First-principles data

Calculations on ordered CdS0.2Te0.8 (I-4m2, #119) with Stillinger-Weber (force field) yield a unit cell volume of 640.2 Å³ and a number of atoms in the cell of 20.
With GGA-PBEsol, we obtain for Sr2HfZrO6 (Fm-3m) a unit cell volume (40 atoms) of 555.2 Å³.
With r²SCAN, we obtain for Al2GeSiO7 (Cm, #8) a unit cell volume (Z = 2) of 229.4 Å³.
Calculations on Zr4CoPt (P4/mcc) with GGA-PBEsol yield a volume of the conventional unit cell of 224.1 Å³ and a number of formula units Z of 2.